Fe6Ga (R-3m)
functional: DFT-r2SCAN
elongation of the equilibrium shape: 1
flatness of the equilibrium shape: 1.04
mean surface energy of the equilibrium shape: 2.287 J/m²
formation energy of a 5 nm particle: 0.138 eV per atom
sphericity of the equilibrium shape: 0.97

RbCuF4 (I4/mcm)
functional: r2SCAN+U
elongation of the equilibrium shape: 1.222
flatness of the equilibrium shape: 1
share of the equilibrium shape on its main form of face: 38 %
mean surface energy of the equilibrium shape: 0.20 J/m²
formation energy of a 5 nm particle: -2.061 eV per atom
sphericity of the equilibrium shape: 0.93

Hf<sub>2</sub>N (#136)
functional: DFT-r2SCAN
elongation of the equilibrium shape: 1.04
flatness of the equilibrium shape: 1
share of the equilibrium shape on its main form of face: 48 %
mean surface energy of the equilibrium shape: 2.219 J/m²
formation energy of a 5 nm particle: -1.078 eV per atom
sphericity of the equilibrium shape: 0.94

SnTa<sub>8</sub> (#139)
functional: DFT-r2SCAN
elongation of the equilibrium shape: 1.11
flatness of the equilibrium shape: 1
share of the equilibrium shape on its main form of face: 29 %
mean surface energy of the equilibrium shape: 2.32 J/m²
formation energy of a 5 nm particle: 0.321 eV per atom
sphericity of the equilibrium shape: 0.95

Zr3Bi (I-4)
functional: DFT-r2SCAN
elongation of the equilibrium shape: 1
flatness of the equilibrium shape: 1.02
share of the equilibrium shape on its main form of face: 31 %
mean surface energy of the equilibrium shape: 1.327 J/m²
formation energy of a 5 nm particle: -0.073 eV per atom
sphericity of the equilibrium shape: 0.96

ZnTbGe (#194)
functional: r2SCAN+rVV10
elongation of the equilibrium shape: 1
flatness of the equilibrium shape: 1.051
mean surface energy of the equilibrium shape: 1.48 J/m²
formation energy of a 5 nm particle: -0.575 eV per atom
sphericity of the equilibrium shape: 0.94

HfLi<sub>2</sub>F<sub>6</sub> (#162)
functional: DFT-r2SCAN
elongation of the equilibrium shape: 1.47
flatness of the equilibrium shape: 1
share of the equilibrium shape on its main form of face: 52 %
mean surface energy of the equilibrium shape: 0.42 J/m²
formation energy of a 5 nm particle: -3.675 eV per atom
sphericity of the equilibrium shape: 0.92

Zr<sub>2</sub>ScTe<sub>4</sub> (#12)
functional: r2SCAN+rVV10
elongation of the equilibrium shape: 1.03
flatness of the equilibrium shape: 1.595
share of the equilibrium shape on its main form of face: 40 %
mean surface energy of the equilibrium shape: 0.62 J/m²
formation energy of a 5 nm particle: -1.054 eV per atom
sphericity of the equilibrium shape: 0.86

GaCo<sub>4</sub>Mn<sub>3</sub> (#139)
functional: DFT-r2SCAN
elongation of the equilibrium shape: 1
flatness of the equilibrium shape: 1.02
mean surface energy of the equilibrium shape: 2.19 J/m²
formation energy of a 5 nm particle: 0.034 eV per atom
sphericity of the equilibrium shape: 0.96

As<sub>2</sub>Te<sub>2</sub>S (#166)
functional: r2SCAN+rVV10
elongation of the equilibrium shape: 1
flatness of the equilibrium shape: 1.79
share of the equilibrium shape on its main form of face: 33 %
mean surface energy of the equilibrium shape: 0.25 J/m²
formation energy of a 5 nm particle: 0.015 eV per atom
sphericity of the equilibrium shape: 0.87

In<sub>3</sub>Se<sub>2</sub>S<sub>2</sub> (#12)
functional: DFT-r2SCAN
elongation of the equilibrium shape: 1.33
flatness of the equilibrium shape: 1.53
share of the equilibrium shape on its main form of face: 25 %
mean surface energy of the equilibrium shape: 0.232 J/m²
formation energy of a 5 nm particle: -0.623 eV per atom
sphericity of the equilibrium shape: 0.88